Calculated properties

magnesium hydroxychloride (space group P6_3mc) by r2SCAN+D3 → volume of the conventional unit cell 100.0 Å³, number of formula units Z 2
ZrNb (space group Fd-3m) by HSE06 → cell volume 322.8 Å³, number of atoms in the cell 16
Ca4MnNb3N8 (space group R-3m) by r2SCAN → volume of the unit cell (hexagonal axes, Z = 3) 581.8 Å³
W3Ir2Ni (space group P4/mmm) by PET-OMat-S (machine-learned potential) → unit-cell volume 87.60 Å³, number of atoms in the cell 6
HgInSbSe (space group R3m) by rMS-RPBEl → volume of the unit cell (hexagonal axes) 399.7 Å³, number of formula units Z 3
ordered SrAs0.25P2.75 (space group P1) by r2SCAN+D4+SOC → cell volume V (16 atoms) 375.7 Å³
Ta3Nb3Fe7 (space group R3m) by r2SCAN (remark: doubtful) → unit cell volume (hexagonal axes, 39 atoms) 560.3 Å³, volume per atom 14.37 Å³
Sr5Ni2Bi (space group I4/mcm) by r2SCAN → unit cell volume 1062 Å³, number of atoms in the cell 32
Hf2NbCN2 (space group I4/mmm) by r2SCAN → unit cell volume 138.7 Å³, number of formula units Z 2
Zn8ScIn8Al7O32 (space group Fmm2) by r2SCANh → conventional cell volume (Z = 4) 2592 Å³
Ti3NiAgAl (space group I4/mmm) by r2SCAN → unit cell volume (Z = 4) 371.1 Å³
Ti9PbSi2C6 (space group R3m) by r2SCAN → volume of the conventional unit cell (hexagonal axes, Z = 3) 678.8 Å³